First-principles data

r2SCAN+rVV10 predicts that Pd(111) deposited on Ga2O3(100) (β-gallia type) (remark: this method failed a lab check: a work of adhesion's change between two substrates) has an ideal work of separation of 0.990 J m-2, a metal–substrate work of adhesion W_a (not exceeding 2σ_metal) of 0.991 J m-2 and a wetting angle of 118 °.
PBEsol+U gives the (100) surface of MgZn2S2Te in Imm2 (10.0 Å film) an E_vac − E_CBM of 3.6 eV.
r2SCAN+rVV10 gives C10H10Cl4MnN2 in C2/c, No. 15 an elastic stiffness constant C44 of 2.6 GPa, an elastic stiffness constant C55 of 26.0 GPa, an elastic stiffness constant C66 of 4.8 GPa, an elastic stiffness constant C15 of 16.0 GPa, an elastic stiffness constant C25 of 2.5 GPa and an elastic stiffness constant C35 of 18.4 GPa.
r2SCAN+rVV10 gives Ba2GeTe2S2 in P21/m, No. 11 a shear modulus μ of 16.2 GPa, a modulus of elasticity in tension of 41.6 GPa, a lateral contraction ratio ν of 0.28, a ρ_calc of 4.97 g/cc, a bulk modulus of 31.7 GPa and a universal anisotropic index of 1.2.
r2SCAN+rVV10 predicts that the Sr5CaTe6(010) surface in C2/m, No. 12 (Sr2Te2 termination above SrCaTe2) has an outward shift δz of outer Te atoms with respect to mid-slab of 0.06 angstrom and an outward shift δz of outer Sr atoms with respect to mid-slab of -0.20 angstrom.
r²SCAN gives Sr2MnS2F2 in P-4m2 a hull distance of 22 meV atom⁻¹, an E_coh per atom of 4.89 eV per atom and a ρ_calc of 4.03 g/cc.
r2SCAN+rVV10 predicts that Y6CoTe2 in Amm2 has an elastic stiffness constant C44 of 30.5 GPa, an elastic stiffness constant C55 of 50.2 GPa and an elastic stiffness constant C66 of 50.8 GPa.
r²SCAN predicts that Ru2RhPt6 in C2/m, No. 12 has an elastic stiffness constant C11 of 443 GPa, an elastic stiffness constant C12 of 211 GPa, an elastic stiffness constant C13 of 195 GPa, an elastic stiffness constant C22 of 436 GPa, an elastic stiffness constant C23 of 202 GPa and an elastic stiffness constant C33 of 433 GPa.